Simulation summary

Calculations on ScSn2NbO6 in R3m with r2SCAN yield a magnetic moment per formula unit of 0.00 μB. Calculations on SrFe2Ga5 in Immm, #71 with r2SCAN (remark: another spin order may be lower) yield a net magnetic moment of 4.44 μB/formula unit. With rev-vdW-DF2, we obtain for FeSb2O4 in P4_2/mbc, #135 (remark: in its own antiferromagnetic order) a net moment of 0.00 μB/formula unit. Calculations on RuFeIrSi in F-43m, #216 with r2SCAN yield a magnetic moment of 4.54 μB/formula unit. Calculations on PrAu5Zn in I-4m2, #119 with r2SCAN (remark: 4f moments left out) yield a net moment per formula unit of 0.00 μB. Calculations on YHfN2F in P-3m1 with r2SCAN yield a magnetic moment per formula unit of 0.00 μB. Calculations on NiPdP in P-62m, #189 with r2SCAN yield a net magnetic moment of 0.00 μB per formula unit. With r²SCAN+rVV10, we obtain for TaVSbTe6 in P3, #143 (remark: the magnetic order is undecided) a total magnetic moment of 0.61 μB/formula unit. With r2SCAN, we obtain for CaBeB2O5 in I-4, #82 a magnetic moment of 0.00 μB per formula unit. Calculations on Mn5Si3-type Y5Si3 with r2SCAN yield a magnetic moment of 0.00 μB/formula unit. Calculations on VIrPt2 in P4/mmm, #123 with r2SCAN yield a magnetic moment per formula unit of 0.9 μB. With r2SCAN, we obtain for Mn5Fe2H12 in R3, #146 a total spin moment of 4.98 μB per formula unit.